{"formula": "K₃InU₃S₈", "sg": "#166", "xc": "r2SCAN+rVV10", "NN In–S separation [angstrom]": 2.71, "NN U–S separation [angstrom]": 2.77, "NN K–S separation [angstrom]": 3.17}
{"formula": "Cs₃YbBr₆", "sg": "#84", "xc": "r2SCAN+rVV10", "NN Yb–Br separation [angstrom]": 2.75, "NN Cs–Br separation [angstrom]": 3.58}
{"formula": "La₄Zn₂In", "sg": "#166", "xc": "DFT (r2SCAN)", "NN La–Zn separation [angstrom]": 3.13, "NN La–In separation [angstrom]": 3.35}
{"formula": "Li₂CdSiO₄", "sg": "#62", "xc": "DFT (r2SCAN)", "NN Si–O separation [angstrom]": 1.63, "NN Li–O separation [angstrom]": 1.92, "NN Cd–O separation [angstrom]": 2.16}
{"formula": "CsHgScCl₆", "sg": "#149", "xc": "r2SCAN+rVV10", "NN Sc–Cl separation [angstrom]": 2.50, "NN Hg–Cl separation [angstrom]": 2.67, "NN Cs–Cl separation [angstrom]": 3.43}
{"formula": "PdCrBr₆", "sg": "#12", "xc": "r2SCAN+U+rVV10", "NN Pd–Br separation [angstrom]": 2.45, "NN Cr–Br separation [angstrom]": 2.50}
{"formula": "Sc₅Ir₄In", "sg": "#123", "xc": "DFT (r2SCAN)", "NN Sc–Ir separation [angstrom]": 2.76, "In–In nearest-neighbor distance [angstrom]": 3.15}
{"formula": "LaPtGa₂Al", "sg": "#44", "xc": "DFT (r2SCAN)", "NN Pt–Al separation [angstrom]": 2.48, "NN Pt–Ga separation [angstrom]": 2.50, "NN La–Ga separation [angstrom]": 3.21}
{"formula": "BaSc₂S₄", "sg": "#62", "xc": "DFT (r2SCAN)", "NN Sc–S separation [angstrom]": 2.54, "NN Ba–S separation [angstrom]": 3.13}
{"formula": "CaLa8Ir4", "sg": "C2/m", "xc": "DFT (r2SCAN)", "NN La–Ir separation [angstrom]": 2.86, "NN Ca–La separation [angstrom]": 4.20}
{"formula": "MnCu₈Zn₂", "sg": "#2", "xc": "DFT (r2SCAN)", "Cu–Cu nearest-neighbor distance [angstrom]": 2.53, "NN Cu–Zn separation [angstrom]": 2.54, "NN Mn–Cu separation [angstrom]": 2.58}
{"formula": "NaSr₃RhO₆", "sg": "#167", "xc": "DFT (r2SCAN)", "NN Rh–O separation [angstrom]": 1.98, "NN Na–O separation [angstrom]": 2.36, "NN Sr–O separation [angstrom]": 2.54}
{"formula": "CuC3N3H4Br", "sg": "P-1", "xc": "r2SCAN+rVV10", "NN C–H separation [angstrom]": 1.08, "NN C–N separation [angstrom]": 1.31, "NN Cu–N separation [angstrom]": 1.96, "NN Cu–Br separation [angstrom]": 2.47}
{"formula": "SnH₆C₂OSF₂", "sg": "#2", "xc": "r2SCAN+rVV10", "NN H–C separation [angstrom]": 1.09, "NN O–S separation [angstrom]": 1.54, "NN Sn–F separation [angstrom]": 2.04}
{"formula": "CdSnSbAs", "sg": "I212121", "xc": "r2SCAN+rVV10", "NN Sn–As separation [angstrom]": 2.65, "NN Cd–As separation [angstrom]": 2.67, "NN Cd–Sb separation [angstrom]": 2.79}
{"formula": "IrSbS", "sg": "#61", "xc": "DFT (r2SCAN)", "NN Ir–S separation [angstrom]": 2.43, "NN Sb–S separation [angstrom]": 2.52}
{"formula": "SrMg₂AuGa", "sg": "#107", "xc": "DFT (r2SCAN)", "NN Au–Ga separation [angstrom]": 2.60, "NN Mg–Au separation [angstrom]": 2.78, "NN Sr–Ga separation [angstrom]": 3.40}
{"formula": "Cr₃SBr₇", "sg": "#156", "xc": "r2SCAN+U+rVV10", "NN Cr–S separation [angstrom]": 2.36, "NN Cr–Br separation [angstrom]": 2.51}
{"formula": "Ba₅Si₈O₂₁", "sg": "#15", "xc": "DFT (r2SCAN)", "NN Si–O separation [angstrom]": 1.58, "NN Ba–O separation [angstrom]": 2.64}
{"formula": "Ba₂YIn₂Bi₄", "sg": "#12", "xc": "r2SCAN+rVV10", "NN In–Bi separation [angstrom]": 2.96, "NN Y–Bi separation [angstrom]": 3.19, "NN Ba–Bi separation [angstrom]": 3.60}
{"formula": "LuIn(BO₃)₂", "sg": "#148", "xc": "DFT (r2SCAN)", "NN B–O separation [angstrom]": 1.38, "NN In–O separation [angstrom]": 2.17, "NN Lu–O separation [angstrom]": 2.23}
{"formula": "LaIrPdAs2", "sg": "P4/nmm", "xc": "DFT (r2SCAN)", "NN Ir–As separation [angstrom]": 2.46, "NN Pd–As separation [angstrom]": 2.61, "NN La–As separation [angstrom]": 3.29}
{"formula": "LaCe3O4Br4", "sg": "Amm2", "xc": "r2SCAN+rVV10", "NN Ce–O separation [angstrom]": 2.35, "NN La–O separation [angstrom]": 2.39, "NN Ce–Br separation [angstrom]": 3.25}
{"formula": "RaPm2PdO5", "sg": "P4/mbm", "xc": "DFT (r2SCAN)", "NN Pd–O separation [angstrom]": 2.01, "NN Pm–O separation [angstrom]": 2.32, "NN Ra–O separation [angstrom]": 2.97}
{"formula": "Mg₆In₈Ga", "sg": "#148", "xc": "DFT (r2SCAN)", "NN Mg–Ga separation [angstrom]": 2.86, "NN Mg–In separation [angstrom]": 2.97}
{"formula": "C₁₃H₁₀ClFO₃S₂", "sg": "#2", "xc": "r2SCAN+rVV10", "NN C–H separation [angstrom]": 1.08, "NN C–O separation [angstrom]": 1.21, "NN C–F separation [angstrom]": 1.34, "C–C nearest-neighbor distance [angstrom]": 1.37, "NN C–Cl separation [angstrom]": 1.72, "NN C–S separation [angstrom]": 1.72}
{"formula": "Cs₂LiRuI₆", "sg": "#164", "xc": "r2SCAN+rVV10", "NN Ru–I separation [angstrom]": 2.73, "NN Li–I separation [angstrom]": 2.90, "NN Cs–I separation [angstrom]": 4.00}
{"formula": "Y7Ge3N2", "sg": "Cmmm", "xc": "DFT (r2SCAN)", "NN Y–N separation [angstrom]": 2.29, "NN Y–Ge separation [angstrom]": 3.05}
{"formula": "Zr₄AlC₂P", "sg": "#187", "xc": "DFT (r2SCAN)", "NN Zr–C separation [angstrom]": 2.32, "NN Zr–P separation [angstrom]": 2.66, "NN Zr–Al separation [angstrom]": 3.03}
{"formula": "YCuSnS3", "sg": "Cmcm", "xc": "DFT (r2SCAN)", "NN Cu–S separation [angstrom]": 2.31, "NN Y–S separation [angstrom]": 2.74, "NN Sn–S separation [angstrom]": 2.98}
{"formula": "MgPTe3", "sg": "R-3", "xc": "r2SCAN+rVV10", "P–P nearest-neighbor distance [angstrom]": 2.25, "NN P–Te separation [angstrom]": 2.45, "NN Mg–Te separation [angstrom]": 2.96}
{"formula": "TiPd₂Au", "sg": "#123", "xc": "DFT (r2SCAN)", "Pd–Pd nearest-neighbor distance [angstrom]": 2.71, "NN Ti–Pd separation [angstrom]": 2.72, "NN Pd–Au separation [angstrom]": 2.79}